Simulation summary

With vdW-DF3-opt2, we obtain for Li4OBr2 (Fmmm) a unit cell volume of 416.6 Å³, a number of atoms in the cell of 28 and a volume per atom of 14.88 Å³.
With r2SCAN, we obtain for Mg3Hg2Se3Te2 (Cm) a unit cell volume of 601.0 Å³ and a number of atoms in the cell of 20.